HSE12s run on tetragonal CaMgGe (P4/nmm) finished: effective mass of electrons = 0.40 m_e